DFT results

| crystal | space group | functional | result |
|---|---|---|---|
| Cs2Gd2Bi2S | I4/mmm, no. 139 | r2SCAN+rVV10 | volume of the conventional unit cell (14 atoms) 552.0 Å³; volume per atom 39.43 Å³ |
| Li2CdSTe | P3m1, no. 156 | PET-OMat-S (machine-learned potential) | unit-cell volume 113.9 Å³; number of atoms in the cell 5; volume per atom 22.79 Å³ |
| LiBiNb2O7 | Aem2, no. 39 | HSE06 | volume of the conventional unit cell (44 atoms) 607.2 Å³ |
| Zr3Cu2Zn | Fd-3m, no. 227 | r²SCAN | unit cell volume (96 atoms) 1668 Å³ |
| ZnCdSi2P3As | P1, no. 1 | vdW-DF3-opt2 | cell volume V (8 atoms) 166.1 Å³ |
| CuSc2PS2 | R3m, no. 160 | r²SCAN | unit cell volume (hexagonal axes) 330.7 Å³; number of formula units Z 3; volume per atom 18.37 Å³ |
| Rb2TlKH4 | Cmmm, no. 65 | PBEsol | cell volume V (16 atoms) 362.4 Å³ |
| yttrium metaborate | Ibam, no. 72 | r²SCAN | volume of the conventional unit cell (Z = 4) 391.6 Å³ |
| K3Mg4Se4Br3 | Amm2, no. 38 | r2SCANh | cell volume (28 atoms) 838.6 Å³ |
| KSi2P3 | C2/c, no. 15 | HSE06 | cell volume V 2171 Å³; number of formula units Z 16 |
| In2SbGa6Al3P12 | C2 | PBEsol | conventional cell volume (Z = 2) 1036 Å³; volume per atom 21.57 Å³ |
| Ta2WCN2 | Pm | HSE06 | unit cell volume 67.02 Å³; number of formula units Z 1; volume per atom 11.17 Å³ |
| TiW18O38 | C2 | r2SCAN+U | unit cell volume (Z = 2) 1322 Å³ |
| NbW3Se8 | Pmm2, no. 25 | GFN1-xTB (tight binding) | unit-cell volume (12 atoms) 221.7 Å³; volume per atom 18.47 Å³ |
| Pb3Hf2O7 | I4/mmm, no. 139 | MACE-MPA-0 (machine-learned potential) | conventional cell volume (24 atoms) 365.5 Å³ |
| Mo2S3Se | C2/m, no. 12 | PBE+D3(BJ) | conventional cell volume 430.2 Å³; number of formula units Z 4 |